Calculated properties

When Mg4HgSTe4 (R3m, No. 160) is calculated with PBEsol, the volume of the conventional unit cell (hexagonal axes) is 938.2 Å³, the number of formula units Z is 3 and the volume per atom is 31.27 Å³.

When Cs2NiTe2 (C2, No. 5) is calculated with r²SCAN+rVV10, the unit cell volume (Z = 4) is 796.4 Å³.

We ran SevenNet-0+D3(BJ) (machine-learned potential) on Ga3As2Sb (P3m1, No. 156) and found that its unit-cell volume is 147.6 Å³, its number of atoms in the cell is 6 and its volume per atom is 24.59 Å³.

We ran SevenNet-l3i5 (machine-learned potential) on ordered Mg0.5Zn0.5O (Cm, No. 8) and found that its unit cell volume is 197.2 Å³ and its number of atoms in the cell is 16.